Simulation summary

| formula | space group | case | theory | remark | result |
|---|---|---|---|---|---|
| MgPt3(SO4)6 | R3 | - | r2SCAN | - | energy above hull 16 meV/atom; cohesive energy 4.30 eV/atom; density 4.49 g/cm³; formation energy with spin-orbit coupling -1.223 eV/atom |
| triclinic MoMnSr₂O₆ | P1, no. 1 | - | r2SCAN+U | - | hole mass (at 2° from [1−10]) 1.1 m_e; hole mass (at 3° from [11−1]) 3.4 m_e |
| rhombohedral PbPt₂Ti₂Si | R3m, no. 160 | in the Ti₂Pt₂GeSi lattice | r2SCAN | - | mean distance to the nearest neighbour 2.469 Å; mean distance from the Pb site to its 4 nearest neighbours 2.643 Å |
| tetragonal ZnBeSi₂As₄ | I4̄, no. 82 | - | strained cells' levels (r2SCAN, without spin-orbit coupling) | - | electrons' deformation potential 2.4 eV |
| monoclinic HfO2 | P21/c | Sn on Hf's site next to Sr on Hf's site | PBE0 | some electrons of Sn_Hf–Sr_Hf(-4) may be the host's own | transition level above valence band (-2/-4) 5.34 eV |
| hexagonal Pu₃Cl₃F₅ | P6̄2m, no. 189 | - | r2SCAN | - | energy of formation -3.4 eV per atom |
| Hf2Co6B | P4/mmm | - | r2SCAN | - | site moments (Hf) -0.19 μB; site moments (B) -0.05 μB |
| orthorhombic InBiSe₃ | Cmc2₁, no. 36 | electron carriers | r2SCAN + spin-orbit coupling | The undoped crystal's own electrons and holes change the coefficient by 10 μV/K or more up to 10¹⁸ per cm³ at 900 K, and the second set's often at heavier doping and lower temperature too. Those values hang on the gap, and on giving electrons and holes the same relaxation time. r2SCAN usually makes a gap too narrow. HSE06 gives these bands a gap of 1.15 eV | highest power factor over relaxation time (300 K) 6.2 ×10¹⁰ W/(m K² s); highest power factor over relaxation time (600 K) 21 ×10¹⁰ W/(m K² s); highest power factor over relaxation time (900 K) 39 ×10¹⁰ W/(m K² s) |